DFT results

[PBEsol] AlIn2F9 (aluminum indium fluoride) in P-3m1: cell volume (Z = 1) = 187.1 Å³, volume per atom = 15.59 Å³
[rev-vdW-DF2] GeGa4Te7 in P-3m1: cell volume V (Z = 1) = 319.4 Å³
[HSE06] intermetallic Ag2In3 in P-3m1: unit cell volume (5 atoms) = 116.1 Å³
[LDA] Cs2PtF6 (cesium platinum fluoride) in P-3m1: volume of the unit cell (9 atoms) = 150.7 Å³, volume per atom = 16.74 Å³